Simulation summary

formula & symmetry & method & result \\
\hline
Ba$_{7}$MnO$_{32}$W$_{8}$ & P1, No. 1 & B3LYP & cell volume 823.7 Å³; number of atoms in the cell 48 \\
D03 Fe$_{3}$Ga & - & vdW-DF3-opt2 & cell volume (16 atoms) 185.8 Å³; volume per atom 11.61 Å³ \\
Cs2FeO2 & Ibam & PBE+U & cell volume (20 atoms) 491.4 Å³ \\
PtNiSi & P63/mmc & PBEsol & cell volume 74.37 Å³; number of formula units Z 2 \\